Compound & Symmetry & Theory & Result \\
\hline
Ga$_{3}$Ru$_{2}$Ca & #63 & r²SCAN & interband imaginary permittivity ε″ at 3 eV 6.4; interband imaginary permittivity ε″ at 5 eV 7.5 \\
GaAg$_{3}$La$_{4}$ & #123 & r²SCAN & interband imaginary permittivity ε″ at 3 eV 9.1; interband imaginary permittivity ε″ at 5 eV 5.4 \\
Fe$_{2}$GdSi$_{2}$ & #139 & r²SCAN & interband imaginary permittivity ε″ at 3 eV 13; interband imaginary permittivity ε″ at 5 eV 7.6 \\
Ru$_{5}$V$_{3}$ & #55 & r²SCAN & interband imaginary permittivity ε″ at 0.5 eV 65; interband imaginary permittivity ε″ at 0.75 eV 50; interband imaginary permittivity ε″ at 1 eV 51; interband imaginary permittivity ε″ at 1.25 eV 51; interband imaginary permittivity ε″ at 1.5 eV 53; interband imaginary permittivity ε″ at 2 eV 52 \\
Pd$_{2}$SrSbAs & #129 & r²SCAN & interband imaginary permittivity ε″ at 3 eV 4.3; interband imaginary permittivity ε″ at 5 eV 6.9 \\
AlHf$_{2}$Ge & #11 & r²SCAN & interband imaginary permittivity ε″ at 3 eV 15; interband imaginary permittivity ε″ at 5 eV 11 \\
ZnMn$_{2}$C & #194 & r²SCAN & interband imaginary permittivity ε″ at 3 eV 14; interband imaginary permittivity ε″ at 5 eV 11 \\
Sr2MgPt4Ge3 & P-4m2 & r²SCAN & interband imaginary permittivity ε″ at 3 eV 8.1; interband imaginary permittivity ε″ at 5 eV 5.5 \\
Al$_{6}$Co$_{5}$Li & #65 & r²SCAN & interband imaginary permittivity ε″ at 0.5 eV 43; interband imaginary permittivity ε″ at 0.75 eV 26; interband imaginary permittivity ε″ at 1 eV 24; interband imaginary permittivity ε″ at 1.25 eV 22; interband imaginary permittivity ε″ at 1.5 eV 19; interband imaginary permittivity ε″ at 2 eV 13 \\
WNbTa & #63 & r²SCAN & interband imaginary permittivity ε″ at 3 eV 20; interband imaginary permittivity ε″ at 5 eV 21 \\
Sn$_{3}$Th$_{5}$ & #193 & r²SCAN & interband imaginary permittivity ε″ at 0.5 eV 49; interband imaginary permittivity ε″ at 0.75 eV 42; interband imaginary permittivity ε″ at 1 eV 41; interband imaginary permittivity ε″ at 1.25 eV 34; interband imaginary permittivity ε″ at 1.5 eV 27; interband imaginary permittivity ε″ at 2 eV 23 \\
RhNi$_{4}$Y$_{2}$Si$_{3}$ & #115 & r²SCAN & interband imaginary permittivity ε″ at 0.5 eV 79; interband imaginary permittivity ε″ at 0.75 eV 36; interband imaginary permittivity ε″ at 1 eV 31; interband imaginary permittivity ε″ at 1.25 eV 23; interband imaginary permittivity ε″ at 1.5 eV 20; interband imaginary permittivity ε″ at 2 eV 17 \\
Ga$_{7}$Pt$_{4}$Ca$_{3}$ & #12 & r²SCAN & interband imaginary permittivity ε″ at 3 eV 9.0; interband imaginary permittivity ε″ at 5 eV 6.3 \\
CuZrMgSc & #99 & r²SCAN & interband imaginary permittivity ε″ at 0.5 eV 71; interband imaginary permittivity ε″ at 0.75 eV 38; interband imaginary permittivity ε″ at 1 eV 41; interband imaginary permittivity ε″ at 1.25 eV 30; interband imaginary permittivity ε″ at 1.5 eV 29; interband imaginary permittivity ε″ at 2 eV 18 \\
In$_{6}$Ni$_{4}$Ba & #121 & r²SCAN & interband imaginary permittivity ε″ at 3 eV 16; interband imaginary permittivity ε″ at 5 eV 6.3 \\
WC-type niobium nitride & #187 & r²SCAN & interband imaginary permittivity ε″ at 3 eV 18; interband imaginary permittivity ε″ at 5 eV 9.9 \\
PtYAsO & #129 & r²SCAN & interband imaginary permittivity ε″ at 0.5 eV 16; interband imaginary permittivity ε″ at 0.75 eV 18; interband imaginary permittivity ε″ at 1 eV 13; interband imaginary permittivity ε″ at 1.25 eV 3.5; interband imaginary permittivity ε″ at 1.5 eV 0.88; interband imaginary permittivity ε″ at 2 eV 1.1 \\
La$_{5}$As$_{4}$Te & #12 & r2SCAN+rVV10 & interband imaginary permittivity ε″ at 3 eV 8.3; interband imaginary permittivity ε″ at 5 eV 8.2 \\
AuPtPd$_{2}$Sc$_{4}$ & #166 & r²SCAN & interband imaginary permittivity ε″ at 0.5 eV 73; interband imaginary permittivity ε″ at 0.75 eV 21; interband imaginary permittivity ε″ at 1 eV 12; interband imaginary permittivity ε″ at 1.25 eV 7.2; interband imaginary permittivity ε″ at 1.5 eV 6.7; interband imaginary permittivity ε″ at 2 eV 5.3 \\
Zn$_{2}$Mg$_{5}$Ca & #71 & r²SCAN & interband imaginary permittivity ε″ at 3 eV 7.0; interband imaginary permittivity ε″ at 5 eV 1.5 \\
CrAlB & Cmcm & r²SCAN & interband imaginary permittivity ε″ at 3 eV 19; interband imaginary permittivity ε″ at 5 eV 14 \\
La$_{4}$PTe$_{3}$ & #139 & r2SCAN+rVV10 & interband imaginary permittivity ε″ at 3 eV 3.9; interband imaginary permittivity ε″ at 5 eV 8.1 \\
ZnMgY$_{2}$ & #123 & r²SCAN & interband imaginary permittivity ε″ at 0.5 eV 53; interband imaginary permittivity ε″ at 0.75 eV 33; interband imaginary permittivity ε″ at 1 eV 30; interband imaginary permittivity ε″ at 1.25 eV 26; interband imaginary permittivity ε″ at 1.5 eV 20; interband imaginary permittivity ε″ at 2 eV 19 \\
Zn$_{4}$CuPd$_{15}$ & #123 & r²SCAN & interband imaginary permittivity ε″ at 0.5 eV 99; interband imaginary permittivity ε″ at 0.75 eV 53; interband imaginary permittivity ε″ at 1 eV 26; interband imaginary permittivity ε″ at 1.25 eV 21; interband imaginary permittivity ε″ at 1.5 eV 19; interband imaginary permittivity ε″ at 2 eV 17 \\